r2SCAN run on AcGaO3 (R-3c) (remark: without LO-TO splitting) finished: top zone-centre optical mode = 719 cm^-1
r2SCAN run on rhombohedral C2N5Ti4V3 (No. 166) finished: max. atomic moment = 0.77 μ_B, net magnetization = 0.00 T, abs(P(EF)) = 0.0 %, magnetic energy difference ΔE = E_other − EFM (lowest-energy other order) = -43 meV per magnetic atom
r2SCAN run on rhombohedral CaFNZn (No. 166) finished: Debye velocity vD = 4.00 km s⁻¹, maximum speed of sound in any direction = 6.99 km s⁻¹, slowest speed of sound in any crystal direction = 3.15 km s⁻¹, acoustic impedance Z (polycrystal) = 28.9 MRayl, κ_min (Cahill, 300 K) = 1.17 W/(m·K)
r²SCAN+rVV10 run on monoclinic O7Pb2V2 (No. 15) finished: E_f = -2.21 eV atom⁻¹; vs expt.: O7Pb2V2 (P21/c): formation enthalpy -2133 kJ/mol (298 K)
PET-OMat-S (machine-learned potential) run on trigonal AlB2N2P (No. 156) finished: min. optical phonon freq. at Γ (imag. as negative) = 130.8 cm^-1
HSE (25% exact exchange in Si, 33% in Ge) defect energies with mass action run on Ge:Ga (N_Ga = 10^20.25 cm⁻³, T_growth = 900 °C) finished: decimal logarithm of the hole number density per cubic centimetre = 20.25
rev-vdW-DF2 run on CaBeAsI (P-3m1) finished: ρ = 4.24 g/cc, energy relative to the most stable decomposition products = 58 meV/atom
r²SCAN+D4 run on tetradymite-type Sb2SeTe2, isolated sheet, 2-layer-thick film finished: cleavage energy Ecl = 0.26 J/m2
derived from a calculation of effective masses (r²SCAN on HSE06+D3's structure, without spin-orbit coupling) run on trigonal Br4CdGeSb2 (No. 156) finished: r²SCAN mean in-plane hole mass = 0.25 m₀
HSE06 run on Ba4CaO5 (R-3m) finished: calculated VBM–CBM gap = 3.41 eV
PET-OMat-S (machine-learned potential) run on hexagonal C2WZr (No. 187) finished: bulk modulus B = 267 GPa
r2SCAN run on AlB2-type HfB2 (P6/mmm) finished: ρ(300 K) = 5.0 μΩ cm; vs expt.: resistivity 11 μΩ cm